DFT results

Formula  Space group  System  Method  HSE06+TS exfoliation energy [meV/Å²]
Ni3(PO4)2·8H2O  C2/m  scheme: MBD-FI, parts: layers  HSE06+TS (on r²SCAN+U+rVV10's structures)  54.2